Calculated properties

Within PET-OMat-S (machine-learned potential), calcite-type vanadium(III) borate in R-3c is found to have a cell volume V (hexagonal axes, 30 atoms) of 282.0 Å³.
Within r2SCAN+U+rVV10, CrPaCl6 in C2/m is found to have a cell volume V (Z = 2) of 430.9 Å³ and a volume per atom of 26.93 Å³.
As3B4N in Pmm2 was studied in PET-MAD-S 1.6+D3(BJ) (machine-learned potential), where its cell volume V (Z = 1) equals 91.31 Å³.
Within PBE+D3(BJ), HgSe2Zn in P3m1 is found to have a cell volume V of 104.7 Å³ and a number of formula units Z of 1.
Within r2SCAN0, L21 GaHfNi2 is found to have a cell volume V (Z = 4) of 216.3 Å³.
Within r²SCAN, Ge2Y in Cmmm is found to have a cell volume V (Z = 8) of 512.4 Å³.
Within HSEsol, Zn8Ge8Sb15Te in C2 is found to have a cell volume V (64 atoms) of 1789 Å³.
CeN in Fm-3m was studied in AM05, where its cell volume V (Z = 4) equals 124.2 Å³.
Within rigid-ion Morse (force field), scheelite-type zirconium orthosilicate is found to have a cell volume V of 238.5 Å³, a number of formula units Z of 4 and a volume per atom of 9.936 Å³.
BaPb3Ga4O10 in P1 was studied in r²SCAN, where its cell volume V equals 276.6 Å³ and its number of formula units Z equals 1.
Within r2SCAN+U, CuMo7O48Ta16 in C2/m is found to have a cell volume V of 1714 Å³ and a number of formula units Z of 2.
O3Y4 in I4/mmm was studied in r²SCAN, where its cell volume V equals 229.4 Å³ and its number of formula units Z equals 2.
Within r2SCAN+D3(BJ), C14H4S12 in P21 is found to have a cell volume V (60 atoms) of 949.2 Å³.
O5Sr2Te in P2_1/c was studied in r²SCAN, where its cell volume V equals 471.0 Å³ and its number of formula units Z equals 4.
Within PET-MAD-S 1.6 (machine-learned potential), Ag3H4LiPd2 in Amm2 is found to have a cell volume V of 223.4 Å³ and a number of atoms in the cell of 20.
Within r2SCAN+rVV10, BaMg2O8V2 in R-3 is found to have a cell volume V (hexagonal axes) of 489.8 Å³ and a number of atoms in the cell of 39.